Computed values

## ordered Cd<sub>0.4</sub>Zn<sub>0.6</sub>O (space group #160)
MACE-MPA-0 (machine-learned potential) results
conventional cell volume (hexagonal axes): 423.8 Å³
number of atoms in the cell: 30
volume per atom: 14.13 Å³

## Al<sub>2</sub>CuMg<sub>3</sub>Gd<sub>3</sub> (space group #189)
r2SCAN results
volume of the unit cell (9 atoms): 210.2 Å³

## GaInAsP (space group #24)
PBEsol+D3 results
unit cell volume: 378.6 Å³
number of formula units Z: 4
volume per atom: 23.66 Å³

## defect chalcopyrite mercury gallium selenide
PBEsol results
cell volume V: 354.6 Å³
number of formula units Z: 2

## InBiLa<sub>2</sub>O<sub>6</sub> (space group #187)
MACE-MPA-0 (machine-learned potential) results
unit cell volume (Z = 1): 170.9 Å³
volume per atom: 17.09 Å³

## rutile-type ZrO2 (space group P42/mnm)
SevenNet-0+D3(BJ) (machine-learned potential) results
cell volume (Z = 2): 78.87 Å³

## SnZr<sub>3</sub>O (space group #63)
r2SCAN results
unit-cell volume: 364.4 Å³
number of formula units Z: 4

## CaZnCdTeO6 (space group R3)
PBEsol results
unit cell volume (hexagonal axes): 374.2 Å³
number of atoms in the cell: 30

## SnCoCa (space group #129)
HSE06 results
volume of the conventional unit cell (6 atoms): 144.4 Å³

## FeMn (space group #123)
MEAM (force field) results
cell volume (2 atoms): 24.16 Å³

## ScGe<sub>2</sub>SbTe<sub>5</sub> (space group #156)
rev-vdW-DF2 results
unit-cell volume: 262.4 Å³
number of formula units Z: 1

## CsCl-type PtSc
r2SCAN results
unit cell volume (Z = 1): 35.44 Å³